Computed values

TmNiBi in F-43m, (100) surface, ending in half a plane of Ni over TmBi, from the bulk band edges
functional: DFT-r2SCAN
remark: 4f levels left out
surface ionisation energy: 3.61 eV

TiSiC2 in P63mc
functional: DFT-PBEsol
remark: doubtful
static dielectric constant κ: 24.4

B2 ErZn in Pm-3m
functional: DFT-r2SCAN
average frequency weighted by the Er partial VDOS: 88 cm⁻¹
average frequency weighted by the Zn partial VDOS: 113 cm⁻¹

CdSnBi2 in I-42d
functional: r²SCAN+rVV10
4d orbital population per Cd atom (occupied states): 10
occupied Cd 4d band centre relative to EF: -9.04 eV
5s orbital population per Sn atom (occupied states): 1.5
occupied Sn 5s band centre relative to EF: -7.59 eV
5p orbital population per Sn atom (occupied states): 2.4
6s orbital population per Bi atom (occupied states): 1.8